DFT results

| formula | space group | theory | remark | result |
|---|---|---|---|---|
| MoPt2S5Te | Cm | r2SCAN+rVV10 | - | volume of the unit cell (18 atoms) 378.3 Å³ |
| PdNb2S4Se2 | C2/m | HSE06+D3(BJ) | - | volume of the unit cell 336.6 Å³; number of atoms in the cell 18 |
| WC-type MoN | P-6m2 | MS2 | - | volume of the unit cell (Z = 1) 19.99 Å³; volume per atom 9.995 Å³ |
| YGa3N4 | Pmm2 | DFT (PBEsol) | - | volume of the unit cell 102.3 Å³; number of formula units Z 1 |
| orthorhombic perovskite BaTiO3 | - | SevenNet-l3i5 (machine-learned potential) | - | volume of the unit cell 135.7 Å³; number of formula units Z 2 |
| CdHgZn2Se4 | Cm | hybrid DFT (HSE06) | - | volume of the unit cell 417.2 Å³; number of formula units Z 2 |
| LuGe2NbO8 | I-4m2 | DFT (r2SCAN) | - | volume of the unit cell (24 atoms) 280.4 Å³ |
| zinc-blende InAs | F-43m | DFT (PBE) | - | volume of the unit cell 237.2 Å³; number of formula units Z 4 |
| Pd3Ag3Sn2 | Pmm2 | MACE-MPA-0 (machine-learned potential) | - | volume of the unit cell 142.4 Å³; number of atoms in the cell 8; volume per atom 17.79 Å³ |
| InGaAsSb | Pmn21 | DFT (r2SCAN) | - | volume of the unit cell 228.0 Å³; number of atoms in the cell 8 |
| LaP3O9 | C2/m | DFT (r2SCAN) | - | volume of the unit cell (52 atoms) 736.3 Å³; volume per atom 14.16 Å³ |
| ZnSc4P4S | R3m | DFT (r2SCAN) | - | volume of the unit cell (hexagonal axes, Z = 3) 744.6 Å³ |
| V2SbTe | Pmm2 | DFT (PBEsol) | - | volume of the unit cell (8 atoms) 161.5 Å³ |
| In3PAs2 | P3m1 | DFT (PBE) | - | volume of the unit cell 171.2 Å³; number of atoms in the cell 6; volume per atom 28.54 Å³ |
| Cr4CP3 | C2 | DFT (r2SCAN) | - | volume of the unit cell 352.2 Å³; number of formula units Z 4 |
| ordered W0.5Mo0.5 | Cmmm | DFT (PBEsol) | - | volume of the unit cell 61.94 Å³; number of atoms in the cell 4 |
| FePd | R-3m | EAM (force field) | - | volume of the unit cell (hexagonal axes, Z = 3) 79.68 Å³ |
| ordered Sn0.5Ge0.25Si0.25 | C2 | LAK | - | volume of the unit cell 467.0 Å³; number of atoms in the cell 16 |
| HfVN2 | P-6m2 | DFT (LDA) | - | volume of the unit cell (4 atoms) 38.62 Å³ |
| Au7Ag2In2 | Immm | DFT (r2SCAN) | - | volume of the unit cell (22 atoms) 417.8 Å³ |
| Ti2CuAl | P3m1 | EAM (force field) | - | volume of the unit cell (Z = 1) 65.32 Å³ |
| Na2In2GeS6 | Cc | vdW-DF2 | - | volume of the unit cell 1205 Å³; number of formula units Z 4 |
| Cu2BiSbTe4 | P21/m | PBE+D3(BJ) | - | volume of the unit cell (Z = 2) 456.8 Å³; volume per atom 28.55 Å³ |
| K4NiPdS4 | C2/m | DFT (r2SCAN) | - | volume of the unit cell 468.5 Å³; number of atoms in the cell 20; volume per atom 23.43 Å³ |
| Nb2MoN3 | P-6m2 | DFT (LDA) | - | volume of the unit cell (6 atoms) 60.83 Å³ |
| terbium iron garnet (Tb3Fe5O12) | - | r2SCAN0 | - | volume of the unit cell 1883 Å³; number of formula units Z 8 |
| VAu2 | Cmcm | BEEF-vdW | - | volume of the unit cell (12 atoms) 209.9 Å³ |
| Ge2STe | Pmc21 | DFT (r2SCAN) | doubtful: it relaxed to a cell whose proportions differ from the given one's by over 8% | volume of the unit cell 254.6 Å³; number of formula units Z 2 |
| Sr3SnBr8 | C222 | r2SCAN+rVV10 | - | volume of the unit cell 938.6 Å³; number of formula units Z 2; volume per atom 39.11 Å³ |
| K3Sc3Po2Se4 | C2/m | DFT (r2SCAN) | - | volume of the unit cell (24 atoms) 697.9 Å³ |
| SnIn2S2Te2 | I-4m2 | DFT (PBE) | - | volume of the unit cell 396.9 Å³; number of formula units Z 2 |
| As | Pm-3m | DFT (r2SCAN) | - | volume of the unit cell 19.93 Å³; number of atoms in the cell 1 |